Compound & Symmetry & Method & Net moment without the 4f moments of Pr and Nd [μB per formula unit] \\
\hline
monoclinic Ce3PrNd2N6 & C2/m, #12 & r2SCAN meta-GGA & 0.00 \\